Computed values

At the DFT-LDA level, Ir$_5$Rh$_3$ [P4/mmm] shows an average DOS within approximately ±0.2 eV of the Fermi level of 1.017 states/eV per atom.
According to rev-vdW-DF2, TaRu$_2$Si [P4/mmm] has an average DOS within approximately ±0.2 eV of the Fermi level of 0.632 states/eV per atom and an average band velocity magnitude at E$_F$ of 4.623 10⁵ m/s.